B7NP6 (I-4m2) by SevenNet-0 (machine-learned potential) => unit cell volume (28 atoms) 303.4 Å³
K2RbOCl (P4/mbm, no. 127) by SCAN0 => unit cell volume 273.5 Å³, number of formula units Z 2
ZnCoIr2 (R3m, no. 160) by r2SCAN meta-GGA => cell volume (hexagonal axes) 160.1 Å³, number of formula units Z 3
GdB6 (Pm-3m) by AM05 => volume of the conventional unit cell (Z = 1) 68.32 Å³
BeB2C2 (Pnnm, no. 58) by PET-OMAD-S (machine-learned potential) => conventional cell volume (10 atoms) 73.81 Å³, volume per atom 7.381 Å³
ordered TiSi0.625Ge0.375 (P2/m, no. 10) by PET-OMAD-S (machine-learned potential) (remark: doubtful) => volume of the unit cell (16 atoms) 234.2 Å³
CuPr2O4 (I4/mmm, no. 139) by MACE-MPA-0 (machine-learned potential) => unit cell volume 199.5 Å³, number of atoms in the cell 14
Mg2AsP3 (C2, no. 5) by OFR2 => unit cell volume 260.0 Å³, number of formula units Z 2, volume per atom 21.67 Å³